h-lithium manganese borate by HSE06 => largest unsigned sphere-projected magnetic moment among manganese sites 4.15 μ_B
FeZnP2O7 (space group P-1, triclinic) by HSE06 => largest unsigned sphere-projected magnetic moment among iron sites 3.39 μ_B
WNi2MgO6 (space group R3, rhombohedral) by HSE06 => largest unsigned sphere-projected magnetic moment among nickel sites 1.69 μ_B
Nb3WP6O24 (space group R3, rhombohedral) by HSE06 => largest unsigned sphere-projected magnetic moment among tungsten sites 1.43 μ_B
Rb6GeF12 (space group R-3, rhombohedral) by HSE06 => largest unsigned sphere-projected magnetic moment among fluorine sites 0.34 μ_B
chromium(III) arsenate (CrAsO4) (space group Imma, orthorhombic) by HSE06 => largest unsigned sphere-projected magnetic moment among chromium sites 2.46 μ_B
MoAg3I2Br6 (space group C2/m, monoclinic) by HSE06 => largest unsigned sphere-projected magnetic moment among molybdenum sites 2.01 μ_B, largest unsigned sphere-projected magnetic moment among iodine sites 0.23 μ_B, largest unsigned sphere-projected magnetic moment among silver sites 0.18 μ_B
V25O32 (space group P1, triclinic) by HSE06 => largest unsigned sphere-projected magnetic moment among vanadium sites 2.14 μ_B
V3TiLi3O8 (space group C2/m, monoclinic) by HSE06 => largest unsigned sphere-projected magnetic moment among vanadium sites 1.51 μ_B
BaYCu2O5 (space group P4/mmm) by HSE06 => largest unsigned sphere-projected magnetic moment among copper sites 0.80 μ_B, largest unsigned sphere-projected magnetic moment among oxygen sites 0.38 μ_B
Cr2CuBa2F14 (space group C2/c, monoclinic) by HSE06 => largest unsigned sphere-projected magnetic moment among chromium sites 1.62 μ_B, largest unsigned sphere-projected magnetic moment among copper sites 0.81 μ_B
LaRhSbO6 (space group P312) by HSE06 => largest unsigned sphere-projected magnetic moment among rhodium sites 0.56 μ_B, largest unsigned sphere-projected magnetic moment among oxygen sites 0.12 μ_B
AlFeF6 (space group R-3, rhombohedral) by HSE06 => largest unsigned sphere-projected magnetic moment among iron sites 4.16 μ_B
NiNa2KO2 (space group I4/mmm, tetragonal) by HSE06 => largest unsigned sphere-projected magnetic moment among nickel sites 0.89 μ_B
CuSrP2O7 (space group P2_1/c, monoclinic) by HSE06 => largest unsigned sphere-projected magnetic moment among copper sites 0.78 μ_B
SrCaNiP2O8 (space group P-1, triclinic) by HSE06 => largest unsigned sphere-projected magnetic moment among nickel sites 1.72 μ_B